{"compound": "U3HfZr2N6", "space_group": "C2/m", "method": "r2SCAN meta-GGA", "magnetization [T]": 0.47, "DOS spin polarization at E_F [%]": 8}
{"compound": "TaNi14Ga", "space_group": "P4/mmm", "method": "r2SCAN meta-GGA", "magnetization [T]": 0.43, "DOS spin polarization at E_F [%]": -75}
{"compound": "MgZr3Co8", "space_group": "R3m", "method": "r2SCAN meta-GGA", "magnetization [T]": 0.63, "DOS spin polarization at E_F [%]": -45}
{"compound": "MnAu2Zn", "space_group": "Fm-3m", "method": "r2SCAN meta-GGA", "magnetization [T]": 0.78, "DOS spin polarization at E_F [%]": -23, "experimental value": "MnAu2Zn (B2, Pm-3m): saturation moment per atom = 1.15 μB"}
{"compound": "Rb4NaPu3O8", "space_group": "R-3m", "method": "r2SCAN meta-GGA", "magnetization [T]": 0.53, "DOS spin polarization at E_F [%]": 100}
{"compound": "Y4Au2O", "space_group": "P2_1/m", "method": "r2SCAN meta-GGA", "magnetization [T]": 0.016}
{"compound": "CsPu3F10", "space_group": "C2/m", "method": "r2SCAN+U", "magnetization [T]": 0.77}
{"compound": "Ra2Cu3O4Cl2", "space_group": "I4/mmm", "method": "r2SCAN meta-GGA", "magnetization [T]": 0.046, "DOS spin polarization at E_F [%]": 50}
{"compound": "Mg14FeBi", "space_group": "P-6m2", "method": "r2SCAN meta-GGA", "magnetization [T]": 0.096, "DOS spin polarization at E_F [%]": -8}
{"compound": "MnGa4O8", "space_group": "C2/m", "method": "r2SCAN+U", "magnetization [T]": 0.25}
{"compound": "ordered Zr0.2Ti0.8Mn", "space_group": "P4/mmm", "method": "r2SCAN meta-GGA", "magnetization [T]": 0.56, "DOS spin polarization at E_F [%]": -59}
{"compound": "La10Al4Ge11", "space_group": "C2/m", "method": "r2SCAN meta-GGA", "magnetization [T]": 0.036, "DOS spin polarization at E_F [%]": -7}
{"compound": "MnNi2Rh5", "space_group": "I4/mmm", "method": "r2SCAN meta-GGA", "magnetization [T]": 0.071, "DOS spin polarization at E_F [%]": 36}
{"compound": "Ce6US12", "space_group": "R-3", "method": "r2SCAN+rVV10", "magnetization [T]": 0.14, "DOS spin polarization at E_F [%]": 100}
{"compound": "Tl5Os2Br12", "space_group": "P-1", "method": "r2SCAN+rVV10", "magnetization [T]": 0.015, "DOS spin polarization at E_F [%]": -38}
{"compound": "TiNbCo2", "space_group": "P4/mmm", "method": "r2SCAN meta-GGA", "magnetization [T]": 0.61, "DOS spin polarization at E_F [%]": 64}